DFT results

At the AM05 level, monoclinic cadmium metasilicate shows a conventional cell volume of 769.2 Å³, a number of atoms in the cell of 60 and a volume per atom of 12.82 Å³.